First-principles data

Calculations on W3Se2S4 [P-6m2] with r2SCAN and r2SCAN+rVV10 (remark: signs depend on the cell's orientation) yield a r22^el of -0.33 pm/V.
With r2SCAN meta-GGA, we obtain for ScInS2 [R3m] (remark: signs depend on the cell's orientation) a r33^el of 2.34 pm/V, a r13^el of -0.44 pm/V, a r22^el of -0.95 pm/V and a r51^el of -0.41 pm/V.
Calculations on BeSiAsP [Cc] with r2SCAN meta-GGA (remark: signs depend on the cell's orientation) yield a r23^el of -1.09 pm/V, a r13^el of 1.09 pm/V, a r42^el of -1.07 pm/V, a r51^el of 1.07 pm/V, a r11^el of -0.42 pm/V and a r53^el of 0.07 pm/V.
Calculations on monoclinic Ca2LaSbO6 [Pc, monoclinic] with r2SCAN meta-GGA (remark: signs depend on the cell's orientation) yield a r23^el of -0.49 pm/V, a r51^el of 0.49 pm/V, a r42^el of -0.50 pm/V, a r13^el of 0.47 pm/V, a r11^el of -0.20 pm/V and a r31^el of 0.20 pm/V.